DFT results

## Ca2RhIn3 (10-10) surface (P63/mmc, hexagonal), 15.3 Å film
GAM results
remark: doubtful: it includes the strain energy of another functional's geometry
surface energy: 0.59 J/m^2

## NaTi8O13 (10-11) surface (R-3, rhombohedral)
r2SCAN results
surface energy: 0.97 J/m^2

## Mn3Co4Ge (114) surface (I4/mmm, tetragonal)
r2SCAN results
surface energy: 2.23 J/m^2

## Hf6NiTe2 (11-20) surface (P-62m, hexagonal), no spin
r2SCAN results
surface energy: 1.53 J/m^2